Calculated properties

DD-RSH-CAM gives Li on Sr's site in Sr3In2P4 in Pnnm (site 4g at 0.29 0.2 0) an E(1−/0) - E_VBM of 0.02 eV and an E_CBM - E(1−/0) of 1.41 eV.
HSE06 hybrid DFT gives a Ga vacancy (V_Ga) in chalcopyrite AgGaSe2 (remark: further charges may be stable) an E(1+/2+) - E_VBM of 0.23 eV, an E_CBM - E(1+/2+) of 1.17 eV, an E(3−/2−) - E_VBM of 1.11 eV and an E_CBM - E(3−/2−) of 0.29 eV.